Calculated properties

| formula | functional | remark | result |
|---|---|---|---|
| TiN (001)/TiO₂ (001) (anatase structure) | r2SCAN+rVV10 | this method failed a lab check: a work of adhesion's change between two substrates | work of separation (WoS) 1.45 J m-2; work of adhesion (limited to the metal's work of cohesion) 1.45 J m-2; contact angle (CA) 101 ° |
| Fm-3m Pd(100) on Fd-3m ZnAl2O4(110) | r2SCAN+rVV10 | this method failed a lab check: work of separation | work of interfacial separation 1.47 J m-2 |